DFT results

formula & space group & method & remark & result \\
\hline
tetragonal Pb$_{3}$O$_{2}$(OH)$_{2}$ & I-4 & vdW-DF-cx & - & magnetic moment 0.00 μB per formula unit \\
hexagonal LaRu$_{2}$Ga$_{3}$ intermetallic & P6/mmm & r2SCAN meta-GGA & - & total spin moment 0.00 μB per formula unit \\
Cd2SbI & Pna21 & r2SCAN+rVV10 & - & net magnetic moment per f.u. 0.00 Bohr magnetons \\
monoclinic lithium magnesium indium telluride (LiMgInTe$_{3}$) & Cc & r2SCAN meta-GGA & - & total magnetic moment 0.00 μB/formula unit \\
GdIn2O4 & R-3m & r2SCAN meta-GGA & the magnetic order is undecided & net magnetic moment 0.00 μB per formula unit \\
triclinic bismuth ruthenium oxide (Bi$_{6}$RuO$_{12}$) & P-1 & r2SCAN meta-GGA & - & total magnetic moment per formula unit 0.00 μB \\
Cu2CrCl6 & R3 & DFT-LDA & another spin order may be lower & magnetic moment 2.01 μB per formula unit \\
cubic indium bismuth antimonide (In$_{8}$Bi$_{7}$Sb) & F-43m & r2SCAN+rVV10 & - & total magnetic moment per formula unit 0.00 μB \\
orthorhombic Ti$_{3}$Mn$_{3}$InBi intermetallic & Amm2 & r2SCAN meta-GGA & doubtful; another spin order may be lower & magnetic moment per formula unit 5.87 μB \\
tetragonal cesium iridium arsenide (CsIrAs) & P4/nmm & r2SCAN+rVV10 & - & net magnetic moment per f.u. 0.00 Bohr magnetons \\
cubic Bi$_{4}$Si$_{3}$O$_{12}$ (bismuth orthosilicate) & I-43m & r2SCAN meta-GGA & - & magnetic moment 0.00 μB per formula unit \\
tetragonal potassium calcium chloride (K$_{3}$Ca$_{2}$Cl$_{7}$) & I4/mmm & r2SCAN+rVV10 & - & total magnetic moment 0.00 μB per formula unit \\